First-principles data

At the r²SCAN+rVV10 level, C4H14F6N8S2Si [P-1] shows a ΔE_f of -0.92 eV/atom.